Computed values

Compound & Symmetry & Functional & Result & measured \\
\hline
lead(II) oxide (PbO) & Pmn2_1 & r2SCAN+rVV10 & modulus of elasticity in shear 12.2 GPa; E 31.9 GPa; Poisson ratio 0.31; calculated density 9.86 g cm⁻³; bulk modulus 24.9 GPa; A^U 3.3 & PbO (massicot, Pbcm): bulk modulus = 22.7 GPa (single crystal, isothermal, single-crystal XRD compression); PbO (phase not stated): density = 9.3 g/cm³ \\
Ba2Mg2Zn3 & C2/m & r²SCAN & modulus of elasticity in shear 15.2 GPa; E 38.4 GPa; Poisson ratio 0.26; calculated density 4.67 g cm⁻³; bulk modulus 26.0 GPa; A^U 1.1 & - \\
Cs5AgSi3Te9 & P213 & r2SCAN+rVV10 & modulus of elasticity in shear 5 GPa; E 13 GPa & - \\
Y15MnO16(O2)8 & Cm & r²SCAN & modulus of elasticity in shear 60 GPa; E 158 GPa & - \\
hafnium oxysulfide (HfOS) & P4/nmm & r2SCAN+rVV10 & modulus of elasticity in shear 102 GPa; E 260 GPa & - \\
FeAl8Si7O28 & P1 & r²SCAN & modulus of elasticity in shear 79 GPa; E 198 GPa & - \\
Cr3CoIr4 & I4/mmm & r²SCAN & modulus of elasticity in shear 164 GPa; E 402 GPa; Poisson ratio 0.23; calculated density 15.4 g cm⁻³; bulk modulus 247 GPa; A^U 0.57 & - \\
Sc4Te5 & I4/m & r2SCAN+rVV10 & modulus of elasticity in shear 37 GPa; E 91 GPa & - \\
Ba3MoN4 & Pbca & r²SCAN & modulus of elasticity in shear 22 GPa; E 56 GPa & - \\
Sc3SiTe2 & C2/m & r2SCAN+rVV10 & modulus of elasticity in shear 46 GPa; E 114 GPa & - \\
EuOs4B4 & P4_2/n & r²SCAN & modulus of elasticity in shear 112 GPa; E 293 GPa; Poisson ratio 0.31; calculated density 13.9 g cm⁻³; bulk modulus 258 GPa; A^U 0.38 & - \\
Co4Ni3 & R-3m & r²SCAN & modulus of elasticity in shear 104 GPa; E 271 GPa & - \\